Calculated properties

SiO2(amorphous)/HfO2(largely crystalline) with a layer of LuO_x containing 3.6×10¹⁴ cations/cm² by DFT (r2SCAN) (remark: a learned potential made the glass; this method failed its lab check) → shift in threshold voltage -0.047 V, added thickness 1.280 Å, per-cation energy referenced to the corresponding crystalline oxide 0.275 eV